Simulation summary

Calculations on CsAg2RhCl6 (R-3) with vdW-DF3-opt2 yield an effective mass of electrons of 2.44 m_0. Calculations on brownmillerite Sr₂In₂O₅ (Ima2) with HSE06 with spin-orbit coupling where it matters, over all directions yield an effective mass of electrons of 0.33 m_0. With DFT (r2SCAN), we obtain for KYHg2F8 (Pmmm) an effective mass of electrons of 0.57 m_0. Calculations on CoSnTeO₆ (P3̄1c) with r2SCAN+U yield an effective mass of electrons of 0.31 m_0. Calculations on Pd₂GeS₆ (C2/m) with DFT (r2SCAN) yield an effective mass of electrons of 0.76 m_0. Calculations on the cesium gallium telluride CsGaTe₂ (P4₂/m) with vdW-DF3-opt2 yield an effective mass of electrons of 0.59 m_0. Calculations on the strontium vanadium oxide SrV₄O₁₀ (Cm) with r2SCAN+U yield an effective mass of electrons of 3.40 m_0. Calculations on Sr₄N₂ClF (R3̄m) with DFT (r2SCAN) yield an effective mass of electrons of 0.43 m_0. Calculations on the copper scandium tin selenide CuScSnSe₃ (P2₁/m) with DFT (r2SCAN) yield an effective mass of electrons of 0.59 m_0. With r2SCAN+U, we obtain for the cerium vanadium fluoride CeVF₆ (C2/m) an effective mass of electrons of 12.00 m_0. Calculations on Al3PAsSb (P3m1) with DFT-PBEsol yield an effective mass of electrons of 0.37 m_0. Calculations on the gadolinium yttrium oxide Gd₃YO₆ (R3̄) with DFT (r2SCAN) yield an effective mass of electrons of 0.65 m_0. With DFT (r2SCAN), we obtain for Ho₃CuGeS₇ (P6₃) an effective mass of electrons of 0.71 m_0. With DFT (r2SCAN), we obtain for CaMg₃AsSe₂Cl (Immm) an effective mass of electrons of 0.35 m_0. With r2SCAN+U+rVV10, we obtain for the thallium silver molybdenum chloride TlAg₂MoCl₆ (R3̄) an effective mass of electrons of 2.70 m_0. Calculations on Ga₄PAs₂Sb (R3m) with hybrid DFT (HSE06) yield an effective mass of electrons of 0.07 m_0.